Simulation summary

non-crystalline (ZnO)0.455(Ga2O3)0.136(SiO2)0.239(SnO2)0.17 / r2SCAN with HSE06's shift (remark: a learned potential made the glass) / refractive index at 633 nm: 1.837
amorphous In2O3, Ag on In's site, mean over sites / DFT-HSE06 (remark: this method missed its lab check; a learned potential made the glass) / vertical transition level (-1 → 0) relative to the valence band maximum: 0.47 eV / -1 → 0 charge transition level below the conduction band bottom, atoms fixed in the relaxed structure of charge state -1: 1.65 eV / vertical transition level (-2 → -1) relative to the valence band maximum: 1.10 eV / -2 → -1 charge transition level below the conduction band bottom, atoms fixed in the relaxed structure of charge state -2: 1.02 eV
CsPd2Cl8 (P2/m) / r2SCAN+rVV10 / DOS(EF): 0.10 per eV per atom
SrAu10Ga2 (Fmmm) / DFT-r2SCAN / average Bader volume of Sr: 17.9 Å³ / average Bader volume of Au: 20.6 Å³ / average Bader volume of Ga: 12.0 Å³
Hf5Co2Ir (No. 140), Mössbauer signal from 193Ir nuclei / DFT-r2SCAN / δIS (Ir, rel. to Ir metal): 2.47 mm/s
Zr4CuAl (No. 97) / DFT-r2SCAN / magnitude of CQ(Cu): 16.0 MHz / highest ν_NQR(Cu): 7.99 MHz / EFG tensor eigenvalue Vzz for Al: 1.30 ×10²¹ V/m² / (Vxx − Vyy)/Vzz at the Al site: 0.00 / magnitude of CQ(Al): 4.62 MHz / highest ν_NQR(Al): 1.39 MHz
Heusler YAu2In (No. 225) / DFT-r2SCAN / resistivity ρ at 300 K: 21.0 μΩ-cm
LaRu2GeAs (I4mm) / DFT-HSE06 / theoretical bandgap energy: 0.00 eV
IrZn13 (No. 12) / DFT-r2SCAN / formation enthalpy: -0.12 eV/atom
Cr(110) deposited on NbFeSb(110) / r2SCAN+rVV10 / shortest distance across the interface: 2.54 Å / dipole potential step across the interface: 0.92 eV
CaPtN (P42/mmc) / DFT-PBEsol (remark: without LO-TO splitting) / ω_max(Γ): 911 cm-1
BaBe8As6 (R-3) / DFT-r2SCAN / energy above the convex hull: 71 meV atom⁻¹ / E_coh per atom: 3.62 eV/atom / crystallographic density Dx: 4.10 g/cm3
Ce6IrBr10 (P-1) / r2SCAN+U / size of the spin moment per cerium atom with spin-orbit interaction included: 1.04 Bohr magnetons
Mg2AuZn (No. 123) / DFT-r2SCAN / σ_abs/V for a small spherical nanoparticle in water at λ = 400–700 nm: 6.9 μm²/μm³ / σ_abs/V for a small spherical nanoparticle in water at λ = 700–1350 nm: 1.3 μm²/μm³
SrAcNiO4 (No. 107) / r2SCAN+U / N(EF) including spin-orbit coupling: 0.13 per eV per atom
Sc4AsSe3 (No. 65), +2% equibiaxial strain in (001) / DFT (LDA) / N(E) within ~0.2 eV of EF: 0.508 states/eV per atom
Sc2SiO5 (No. 14) / DFT-r2SCAN / formation enthalpy: -3.54 eV/atom
Cs3ThI7 (No. 8) / r2SCAN+rVV10 / nearest-neighbour Th–I distance: 3.09 Å / nearest-neighbour Cs–I distance: 3.68 Å
Ti2CrIr2AgAl2 (No. 115) / r2SCAN + spin-orbit coupling / magnetocrystalline anisotropy K: 0.29 MJ/m³ / magnetocrystalline anisotropy (MCA): 0.21 meV per magnetic atom / μ₀M_spin: 0.14 T
Ba2NiRh (No. 160) / r2SCAN+rVV10 / DOS(EF): 0.33 per eV per atom
beta-Li3TaO4 / DFT-r2SCAN / αa (300 K): 13.6 10⁻⁶/K / thermal expansion coefficient along the b axis at 300 K: 12.9 10⁻⁶/K / c-axis CTE at 300 K: 24.0 10⁻⁶/K
TiPtTe4 (P-3m1) / HSE06+D3(BJ) / lowest Γ-point phonon frequency excluding acoustic modes (imaginary reported as negative): 43.81 cm-1
non-crystalline (Al2O3)0.852(ZrO2)0.148 / r2SCAN+rVV10 (remark: a learned potential made the glass) / mass density ρm: 3.44 g/cm3
Cs2NpBr5Cl (No. 107) / DFT-HSE06 / theoretical bandgap energy: 3.27 eV